With PBEsol+DMFT, we obtain for MoPt<sub>4</sub> in I4/mmm a Sommerfeld coefficient γ of 10.510 mJ/(mol K²).

With PBEsol+DMFT, we obtain for VMoPtNi in Pmmm a Sommerfeld coefficient γ of 11.028 mJ/(mol K²).

With PBEsol+DMFT, we obtain for Fe<sub>6</sub>AlSnC<sub>2</sub> in P4/mmm (P4/mmm ordering, 33% unlike pairs) a Sommerfeld coefficient γ of 113.8 mJ/(mol K²).

With PBEsol+DMFT, we obtain for Co2AgAl3 in P3m1 a Sommerfeld coefficient γ of 70.80 mJ/(mol K²).

Calculations on NiAs-type TiS with PBEsol+DMFT yield a Sommerfeld coefficient γ of 4.834 mJ/(mol K²).

Calculations on Co<sub>4</sub>RuNiAl<sub>2</sub> in Cmmm with PBEsol+DMFT yield a Sommerfeld coefficient γ of 59.624 mJ/(mol K²).

With PBEsol+DMFT, we obtain for Nb<sub>3</sub>WMo<sub>4</sub> in P4/mmm a Sommerfeld coefficient γ of 11.448 mJ/(mol K²).

With PBEsol+DMFT, we obtain for ZrNi<sub>2</sub>In<sub>3</sub> in P6/mmm a Sommerfeld coefficient γ of 8.142 mJ/(mol K²).

With PBEsol+DMFT, we obtain for RuPt<sub>2</sub>Ni<sub>2</sub>Al<sub>5</sub> in P4mm a Sommerfeld coefficient γ of 8.40 mJ/(mol K²).

With PBEsol+DMFT, we obtain for PdCu<sub>4</sub>In<sub>3</sub> in P3m1 a Sommerfeld coefficient γ of 7.208 mJ/(mol K²).

Calculations on Mo<sub>3</sub>VS<sub>2</sub>Se<sub>6</sub> in Pm (+2.4% isotropic strain within the (001) plane) with PBEsol+DMFT yield a Sommerfeld coefficient γ of 10.75 mJ/(mol K²).

With PBEsol+DMFT, we obtain for LaCuO3 in Pm-3m a Sommerfeld coefficient γ of 3.365 mJ/(mol K²).

Calculations on AgNiSn in F-43m with PBEsol+DMFT yield a Sommerfeld coefficient γ of 4.368 mJ/(mol K²).

With PBEsol+DMFT, we obtain for TaFeRu<sub>2</sub> in P4/mmm a Sommerfeld coefficient γ of 29.760 mJ/(mol K²).

With PBEsol+DMFT, we obtain for Ti<sub>2</sub>CrIr<sub>2</sub>CuGa<sub>2</sub> in P-4m2 (P-4m2 ordering, 33% unlike pairs) a Sommerfeld coefficient γ of 19.496 mJ/(mol K²).

With PBEsol+DMFT, we obtain for RuCrP<sub>2</sub> in Pmc2<sub>1</sub> a Sommerfeld coefficient γ of 9.408 mJ/(mol K²).